Simulation summary

Hf3PdCoNiAl3 in P-6 was studied in BEEF-vdW, where its volume equals 16.3 Å³ per atom. CaYIrAg in P4mm, #99 was studied in r²SCAN, where its sizes of spin moments (with spin-orbit coupling, Ir) equals 0.18 μB and its net spin moment (with spin-orbit coupling) equals 0.15 μB per formula unit. GeSc2S4 in R3m was studied in optB88-vdW (remark: doubtful: the gap is so narrow that the bands may be inverted), where its electron effective mass equals 0.75 electron masses. Within r²SCAN, the (01-18) surface of CaVO3 in R-3c (ending in O over CaVO) is found to have an outer atoms move out from slab middle (O) of 0.47 Å. Within r²SCAN, ZrGe2 in Fddd is found to have a plasma frequency of 5.46 eV, a rms Fermi velocity of 7.87 ×10⁵ m/s, a resistivity times mean free path of 13.8 ×10⁻¹⁶ Ω m², a lowest plasma frequency of 5.25 eV, a highest plasma frequency of 5.72 eV and a resistivity times mean free path along best axis of 11.8 ×10⁻¹⁶ Ω m². a RuGa/ZnO (0001) Schottky junction was studied in r²SCAN with HSE06 band edges (remark: this method failed its lab check), where its electron barrier equals -0.29 eV and its hole barrier equals 2.79 eV. Within r²SCAN, CrFe5Al6 in Cmmm, #65 is found to have a site moments (Cr) of 2.47 μB. Within r²SCAN, LaZrGa in P4/nmm, #129 is found to have a states at the Fermi level per eV per atom of its element (La 5d) of 0.84, a states at the Fermi level per eV per atom of its element (La 4f) of 0.089, a states at the Fermi level per eV per atom of its element (Zr 4d) of 1.25, a states at the Fermi level per eV per atom of its element (Ga 4s) of 0.033 and a states at the Fermi level per eV per atom of its element (Ga 4p) of 0.46. tetragonal scheelite bismuth vanadate (biaxially strained by -3% in the (110) plane) was studied in GGA-PBEsol, where its lowest optical phonon at the zone centre (negative if imaginary) equals 76.01 cm⁻¹, its mean electronic relative permittivity equals 7.497 and its long-wavelength refractive index (mean over directions) equals 2.738. Experiment gives unstrained BiVO4 (phase not stated) a refractive index of 2.45 (single crystal, at 670 nm, mean refractive index). amorphous 77.3SiO2-16.6Al2O3-6.1B2O3 (mol%) was studied in r²SCAN+rVV10 (remark: a learned potential made the glass), where its density equals 2.34 g/cm³. Within r²SCAN+rVV10 shifted to the HSE06 gap, Rb2CeCl6 in P-3m1, #164 is found to have a refractive index at 589 nm (across c) of 1.88 and a refractive index at 589 nm (along c) of 1.82. aluminum phosphate in P21, #4 was studied in r²SCAN (remark: signs depend on the cell's orientation), where its Pockels coefficient (r61) equals -0.27 pm/V, its Pockels coefficient (r52) equals 0.18 pm/V and its Pockels coefficient (r63) equals 0.10 pm/V. Within r²SCAN, Ag5NpO5 in C2/m is found to have a states at Fermi level with spin-orbit coupling of 0.015 per eV per atom. Within r²SCAN, La2Ni3PtSn4 in P-4m2, #115 is found to have a plasma frequency of 4.32 eV, a rms Fermi velocity of 4.97 ×10⁵ m/s, a resistivity times mean free path of 13.8 ×10⁻¹⁶ Ω m², a lowest plasma frequency of 3.80 eV, a highest plasma frequency of 4.56 eV and a resistivity times mean free path along best axis of 12.3 ×10⁻¹⁶ Ω m². the PbTi0.25Hf0.75O3/Ca0.5Pb0.5Sn0.5Ti0.5O3 heterojunction on Ca0.5Pb0.5Sn0.5Ti0.5O3(001) was studied in a dielectric-dependent hybrid with spin–orbit coupling (remark: this method failed a lab check: barrier for electrons), where its electron barrier from the first layer into the second equals 0.728 eV. Within r²SCAN, Sr3Pd4Sn2As2 in P-3m1, #164 is found to have a reflectance (450 nm) of 41 %, a reflectance (550 nm) of 39 %, a reflectance (633 nm) of 55 % and a reflectance (650 nm) of 56 %. Within r²SCAN, HfTiZnN in Cmcm is found to have a width of the hyperbolic range of photon energy of 0.00 eV, a chroma C* of 7, a lightness L* of 79, a redness a* of -4, a yellowness b* of 6 and a least plasma energy over polarisations of 2.78 eV. Ba2MgMoO6 in Fm-3m was studied in r²SCAN+U, where its formation energy equals -2.87 eV per atom. Ti5AuIn4 in P4/mmm, #123 was studied in r²SCAN, where its mean Bader basin volume (Ti) equals 13.3 Å³, its mean Bader basin volume (Au) equals 23.4 Å³ and its mean Bader basin volume (In) equals 24.1 Å³. Within r²SCAN with spin–orbit coupling, holes in Lu2MgGe2 in P4/mbm (remark: The undoped crystal's own electrons and holes change the coefficient by 10 μV/K or more up to 10²¹ per cm³ at 300 K, up to 10²¹ at 600 K and up to 10²¹ at 900 K, and the second set's often at heavier doping and lower temperature too. Those values hang on the overlap, and on giving electrons and holes the same relaxation time. r2SCAN can close a real gap. HSE06 gives these bands no gap) is found to have a Seebeck coefficient at 600 K (doping 1e+18 per cm³) of 5 μV/K, a Seebeck coefficient at 600 K (doping 1e+19 per cm³) of 5 μV/K, a Seebeck coefficient at 600 K (doping 1e+20 per cm³) of 5 μV/K and a Seebeck coefficient at 600 K (doping 1e+21 per cm³) of 3 μV/K. Within r²SCAN, Ca3V2O3S4 in P63, #173 is found to have a bulk over shear modulus of 3.57, a longitudinal sound speed of 5.18 km/s, a transverse sound speed of 2.34 km/s, a mean sound speed of 2.64 km/s, a Debye temperature of 301 K and a minimum lattice thermal conductivity of 0.80 W/(m K). InGaAs2 (100) (P-4m2) [zincblende (110)] with a KLaS2 (10-14) (R-3m) overlayer was studied in r²SCAN+rVV10, where its work of separation equals 0.57 J/m², its shortest distance across equals 2.63 Å and its interface dipole equals -1.41 eV. K7(P6O18)(NO3)·H2O in P1, #1 was studied in r²SCAN, where its elastic constant (C44) equals 14.8 GPa, its elastic constant (C55) equals 14.4 GPa, its elastic constant (C66) equals 14.8 GPa, its elastic constant (C14) equals 4.6 GPa, its elastic constant (C15) equals -4.9 GPa and its elastic constant (C16) equals 0.6 GPa. C15H18NOP in P21, #4 was studied in r²SCAN+rVV10, where its volume equals 9.3 Å³ per atom. LiScAs2O7 in C2, #5 was studied in r²SCAN shifted to the HSE06 gap, where its onset of direct absorption at 1 per μm equals 6.05 eV, its calculated onset above band gap equals 0.15 eV, its onset of direct absorption at 10 per μm equals 6.72 eV, its direct absorption at 589 nm equals 0.00 per μm and its efficiency of an ideal solar cell 0.5 μm thick by direct absorption equals 0.0 %. ZrNiCuAl in F-43m, #216 was studied in r²SCAN, where its lowest optical phonon at the zone centre (negative if imaginary) equals 119.1 cm⁻¹. Within r²SCAN, HfO2 with a CdTa overlayer (remark: a learned potential made the glass; this method failed a lab check: effective work function on HfO₂) is found to have an effective work function of 3.67 eV. Within r²SCAN with HSE06 band edges, an Al/BAs (001) Schottky junction (remark: this method failed a lab check: a barrier's change between two contacts on one III–V crystal; this method failed a lab check: a barrier's change between two nitrides or other such compounds on Si or Ge) is found to have an electron barrier of 1.27 eV and a hole barrier of 0.493 eV. Within r²SCAN with HSE06 band edges, V_Y in YTa3N6 in P21/m, #11 (remark: further charges may be stable) is found to have a zero phonon line (hole capture at charge +2) of 1.10 eV and a classical barrier to nonradiative capture (hole capture at charge +2) of 0.00 eV. Zr2ZnAl3 in P63/mmc, #194 was studied in r²SCAN, where its states at the Fermi level per eV per atom of its element (Zr 4d) equals 1.17, its states at the Fermi level per eV per atom of its element (Zn 3d) equals 0.018 and its states at the Fermi level per eV per atom of its element (Al 3p) equals 0.13. La3Y2 in R-3m, #166 was studied in r²SCAN, where its lattice constant a equals 3.698 Å, its lattice constant c equals 45.00 Å, its density equals 5.558 g/cm³, its mean distance to the nearest neighbour equals 3.658 Å and its shortest distance between two atoms equals 3.647 Å. V_Li[0] in LiCaNiF6 in P-31c, #163 (Li-rich) was studied in r²SCAN+U, where its formation energy equals 6.29 eV.